According to DFT (PBEsol), Gd2SiWO8 [I-4] has a unit-cell volume (Z = 2) of 284.6 Å³. According to DFT (PBEsol), Cd2TiSiO6 [Fm-3m] has a unit-cell volume (Z = 4) of 404.9 Å³ and a volume per atom of 10.12 Å³. According to r2SCAN meta-GGA, Cd2Hg2S2SeTe [Amm2] has a unit-cell volume of 463.1 Å³, a number of formula units Z of 2 and a volume per atom of 28.94 Å³. At the DFT (PBEsol) level, CaAl2Pb2 [P-3m1] shows a unit-cell volume (5 atoms) of 134.0 Å³.